Ti2AlB6 [C2/m], (001) surface, slab: large / the study of adsorption in BEEF-vdW (on RPBE's structures) / spread of the adsorption energy of Cl over BEEF-vdW's ensemble 0.17 eV / spread of the adsorption energy of OH over BEEF-vdW's ensemble 0.23 eV / spread of the adsorption energy of Cl less that of OH over BEEF-vdW's ensemble 0.11 eV